Computed values

## MgZn2Te3 (Cc)
r2SCAN+rVV10 results
single-crystal elastic constant C11: 77.8 GPa
single-crystal elastic constant C12: 34.6 GPa
single-crystal elastic constant C13: 28.6 GPa
single-crystal elastic constant C22: 78.3 GPa
single-crystal elastic constant C23: 29.4 GPa
single-crystal elastic constant C33: 82.1 GPa

## Y3GaAl2 (P-3m1, No. 164)
r2SCAN results
real permittivity ε′ at 633 nm: -2.3
imaginary part of the dielectric constant at a wavelength of 633 nm: 32